When SiBr<sub>3</sub> (R-3) is calculated with rVV10, the unit-cell volume (hexagonal axes) is 783.4 Å³ and the number of formula units Z is 6.